Simulation summary

orthorhombic Ba$_{2}$In$_{2}$Se$_{5}$ in Pbca / r2SCAN+rVV10 / conventional cell volume: 2212 Å³ / number of atoms in the cell: 72
orthorhombic AlSnCu in Ima2 / DFT (PBEsol) / conventional cell volume: 205.7 Å³ / number of atoms in the cell: 12
CuAu-I ordered InGaAs2 in P-4m2 / DFT-LDA / conventional cell volume: 99.42 Å³ / number of formula units Z: 1
rhombohedral SbP$_{3}$ in R3 / r2SCAN meta-GGA / conventional cell volume (hexagonal axes): 276.5 Å³ / number of atoms in the cell: 12